DFT results

formula  space group  case  method  remark  result
cubic scandium oxide  Ia-3, No. 206  substitutional Si impurity at the Sc site adjacent to a substitutional Si impurity at the Sc site  HSE06  -  E$_b$ for Fermi level in the middle of the gap (positive = bound) 0.22 eV; E$_b$ for neutral pair from neutral constituents (positive = bound) 1.13 eV
carbon (C)  -  La interstitial migration, diamond-cubic, q = +3  RPA+ on r²SCAN's orbitals  In r2SCAN, with 2 unpaired electrons, a form that isn't compact lies up to 1.6 eV below the one that the barrier counts from; r2SCAN's gap at that k-point is only 0.25 eV in one structure, and the RPA is unsure at small gaps; r2SCAN's own value at that k-point differs by 0.38 eV from that with the cell's usual sampling, so the defect's levels disperse or its state differs  migration energy for three-dimensional diffusion 2.34 eV
Ba$_4$Bi$_2$O$_9$  P-1, No. 2  -  r2SCAN  -  maximum phonon frequency 647 cm-1; highest LO phonon frequency at Γ 641 cm-1
ordered In$_2$Se$_{2.5}$S$_{0.5}$  C2/m, No. 12  -  r²SCAN+rVV10  -  Bader volume averaged over In sites 16.7 Å3; Bader volume averaged over Se sites 31.9 Å3; Bader volume averaged over S sites 24.6 Å3